Computed values

Fm-3m Na2Se(111) on R-3 SbI3(0001) by r2SCAN+rVV10 -> work of separation 0.214 J/m², shortest distance across 3.15 Å, interface dipole -0.419 eV
Hf2(PO4)2(SO4) in Cc by DFT-r2SCAN -> elastic constant (C44) 48.9 GPa, elastic constant (C55) 49.7 GPa, elastic constant (C66) 45.7 GPa, elastic constant (C15) -1.9 GPa, elastic constant (C25) -16.0 GPa, elastic constant (C35) -11.2 GPa